First-principles data

trigonal HfVCl6 (space group P-31c) / r2SCAN+U+rVV10 shifted to the HSE06 gap / n(E ⊥ c) at 589 nm: 1.99 / refractive index along the c axis at 589 nm: 1.91
orthorhombic La2Au4Al3 (space group Cmce) / DFT (r2SCAN) / optical dielectric constant (real part, 633 nm): -11 / ε″(633 nm): 21
Pm-3n V3Sn(100) on P42/mnm MgTa2O6(101) / r2SCAN+rVV10 (remark: this method failed a lab check: work of separation) / ideal work of separation (W_sep): 2.31 J/m²
Ti2NbSn (space group Ama2), on the lattice of Ti2VSn / hybrid DFT (HSE06) / calculated bandgap: 0.00 eV
C9H11NO5S (space group P21) / r2SCAN+rVV10 / average net Bader charge per C atom: 0.19 e / average net Bader charge per H atom: 0.25 e / average net Bader charge per O atom: -1.33 e / average net Bader charge per N atom: -1.14 e / average net Bader charge per S atom: 3.38 e
La3Ga5ZrO14 (space group P321) / DFT (r2SCAN) / closest Ga–O contact distance: 1.80 Å / closest Zr–O contact distance: 2.10 Å / closest La–O contact distance: 2.43 Å
sinoite (Si2N2O), antisite O on the N sublattice adjacent to an Al atom occupying a Si lattice site (O_N–Al_Si) / DFT (r2SCAN) (remark: the host may rearrange around Al_Si–O_N(-2)) / metastable ε(-/2-) − Ev: 4.31 eV
orthorhombic Ni2GaAs (space group Pmmn) / DFT-PBEsol / magnetization M: 0.00 μB per atom